Compound & Space group & Theory & Most intense Raman peak [cm⁻¹] & Area % of the strongest Raman peak & Scattering efficiency of the strongest Raman line [×10⁻⁹ per cm per sr] & Raman scattering efficiency dS/dΩ summed over all modes [×10⁻⁹ per cm per sr] & Mean ε_∞ \\
\hline
AlAsS4 & I222 & r²SCAN+rVV10 and r²SCAN & 396 & 57 & 2000 & 3600 & 4.28 \\